First-principles data

Crystal  Symmetry  Case  Theory  Remark  Result
Cd2SSe  I41/amd  -  DFT-LDA  -  density of states within about 0.2 eV of the Fermi level 0.262 states/eV per atom
SrScTiPt₂  I4̄m2  -  r2SCAN meta-GGA  -  net moment 0.0 μB/atom
rhombohedral Ba₂BiSbO₆  -  V(O), at the allowed chemical potentials that minimize its formation energy  r2SCAN with HSE06 band edges  -  formation energy with Fermi level at valence band top (charge +2) -1.56 eV; formation energy with Fermi level at valence band top (charge +1) 0.06 eV; formation energy with Fermi level at valence band top (charge 0) 1.34 eV; formation energy with Fermi level at valence band top (charge -1) 4.03 eV; formation energy with Fermi level at valence band top (charge -2) 6.47 eV
C₁₀H₁₀Au₂Cl₂N₂O₂  P1̄  -  PBEsol+D3(BJ)  doubtful: it includes the strain energy of another functional's geometry  energy of formation -0.1 eV/atom
TlSe-type InGaSe2  I4/mcm  -  r2SCAN+rVV10  -  plasma frequency 1.69 eV; rms Fermi velocity 6.23 ×10⁵ m/s; resistivity times mean free path 119 ×10⁻¹⁶ Ω m²; lowest plasma frequency 1.35 eV; highest plasma frequency 2.21 eV; resistivity times mean free path along best axis 89.1 ×10⁻¹⁶ Ω m²
Na2PdC2  P-3m1  -  r2SCAN meta-GGA  -  electronic permittivity 6.55; ionic permittivity 4.08; refractive index 2.56; birefringence 0.980; reflectance below the gap 0.192; electronic polarisability 13.9 Å³ per formula unit
HgZnS2  I-42d  -  r2SCAN+rVV10  -  bulk modulus 71 GPa
YCu₂Si₂  I4/mmm  -  r2SCAN meta-GGA  -  states at the Fermi level per eV per atom of its element (Y 4d) 0.38; states at the Fermi level per eV per atom of its element (Cu 3d) 0.082; states at the Fermi level per eV per atom of its element (Si 3p) 0.23